DFT results

Crystal, Space group, Theory, Remark, Result
Fe5Mn3, Cmmm, r2SCAN, -, net magnetic moment 15.86 μB/formula unit
SnMgLiK, F-43m, r2SCAN, -, net moment 0.00 μB/formula unit
Pd2Y5, C2/c, r2SCAN, the magnetic order is undecided, net magnetic moment 0.35 μB per formula unit
NdCd3, Fm-3m, PBEsol+U, "not the ground state; doubtful: the run may have ended in a false, metastable or unconverged electronic or spin state", net moment 3.98 μB per formula unit